Calculated properties

compound  symmetry  theory  elastic constant C46 [GPa]
RbIn3S5  P2/m  r2SCAN+rVV10  6.4